formula & space group & method & remark & result \\
\hline
monoclinic CaPO3 & C2/m & DFT (r2SCAN) & - & cell volume V (20 atoms) 264.6 Å³; volume per atom 13.23 Å³ \\
Au & Im-3m & DFT (r2SCAN) & - & unit cell volume 35.34 Å³; number of atoms in the cell 2; volume per atom 17.67 Å³ \\
trigonal HfSiC2 & P3m1 & DFT (PBEsol) & - & cell volume (Z = 1) 51.82 Å³; volume per atom 12.95 Å³ \\
B2 LaMg & Pm-3m & HSEsol & - & unit-cell volume (Z = 1) 61.14 Å³ \\
cubic ordered Hf0.25Zr0.75N & Pm-3m & SevenNet-l3i5 (machine-learned potential) & - & cell volume V 96.93 Å³; number of atoms in the cell 8 \\
tetragonal CaLaCd & I4mm & SevenNet-l3i5 (machine-learned potential) & doubtful: it relaxed to a cell whose proportions differ from the given one's by over 8% & cell volume 197.6 Å³; number of formula units Z 2; volume per atom 32.93 Å³ \\
Pb2Zn3S4Se & Imm2 & DFT (PBE) & - & conventional cell volume 534.2 Å³; number of formula units Z 2 \\
trigonal InAl3As3P & P3m1 & DFT (PBEsol) & - & cell volume 187.4 Å³; number of atoms in the cell 8 \\